DFT results

DFT-r2SCAN run on Hg₄BeS₄Se (space group R3m, rhombohedral) finished: density = 6.998 g/cm³, mean distance to the nearest neighbour = 2.411 Å, lattice constant a = 4.061 Å, lattice constant c = 50.78 Å, mean distance from the Be site to its 4 nearest neighbours = 2.334 Å
r2SCAN+rVV10 run on ammonium sulfate (space group Pna2₁, orthorhombic) finished: energy above hull = 0.0 meV/atom, cohesive energy = 3.77 eV/atom, density = 1.83 g/cm³ [experiment: (NH4)2SO4 (Pnma): density 1.774 g/cm³ (single crystal, 293 K)]
DFT-r2SCAN run on Mg4Zn7 (space group C2/m) finished: unscreened plasma energy of free electrons = 3.33 eV, least unscreened plasma energy over polarisations = 3.07 eV, lowest plasmon = 11.99 eV, plasmonic quality −ε1/ε2 at 633 nm = 0.82, sunlight absorbed by an opaque piece = 21 %, daylight through a 10 nm film = 10 %
r2SCAN with HSE06 band edges run on YAlTeO6 (space group P-31c), Al on Y's site (remark: further charges may be stable) finished: transition level above valence band (+1/0) = 1.23 eV, transition level below conduction band (+1/0) = 4.41 eV
DFT-HSE06 run on Sr₂Sc₂O₅ (space group C2/m, monoclinic) finished: electronic permittivity = 3.52, refractive index = 1.87, birefringence = 0.050, reflectance below the gap = 0.093, electronic polarisability = 14.4 Å³ per formula unit
r2SCAN+rVV10 run on NaAgPb₂Cl₆ (space group R3, rhombohedral) finished: electron density of states mass = 9.6 m_e, effective density of conduction states at 300 K = 7.5e+20 per cm³, distance to the next conduction band = 0.02 eV, hole mass = 13 m_e, hole density of states mass = 16 m_e, effective density of valence states at 300 K = 1.6e+21 per cm³
DFT-r2SCAN run on Y₂AuO₂ (space group I4/mmm, tetragonal) finished: electrons per atom (filled shells, Y 4d) = 1.4, band centre from the Fermi level (filled shells, Y 4d) = -4.62 eV, electrons per atom (filled shells, Au 5d) = 9.7, band centre from the Fermi level (filled shells, Au 5d) = -4.38 eV, electrons per atom (filled shells, O 2p) = 4.9, band centre from the Fermi level (filled shells, O 2p) = -4.95 eV
r2SCAN+rVV10 with HSE06 band edges run on MgHg2Se3 (space group Imm2), Al on Mg's site, in the growth that favours it most finished: formation energy with Fermi level at valence band top (charge +1) = -0.97 eV, formation energy with Fermi level at valence band top (charge 0) = -0.01 eV
r2SCAN+rVV10 run on 8H polytype of cadmium iodide (space group P3m1, trigonal) finished: hole mass (in the ab plane) = 1.0 m_e, hole mass (along c) = 3.4 m_e
DFT-r2SCAN run on CdBeSe₂ (space group Cm, monoclinic), at 300 K finished: lattice thermal conductivity within one 100 nm grain (a) = 2.1 W/(m K), lattice thermal conductivity within one 100 nm grain (b) = 4.6 W/(m K), lattice thermal conductivity within one 100 nm grain (c) = 3.1 W/(m K)
DFT-r2SCAN run on ordered Ge₀.₅Si₀.₅O₂ (space group P3₁21, trigonal) finished: field gradient Vzz (Ge) = 2.20 ×10²¹ V/m², field gradient's asymmetry (Ge) = 0.54, quadrupole coupling size (Ge) = 10.4 MHz, highest NQR line (Ge) = 1.69 MHz, field gradient Vzz (Si) = 0.46 ×10²¹ V/m², field gradient's asymmetry (Si) = 0.94
DFT-r2SCAN run on Sc₄HfAl₅ (space group P4/mmm, tetragonal) finished: mean field temperature = 176 K, Curie Weiss temperature = 142 K, magnon bandwidth = 661 meV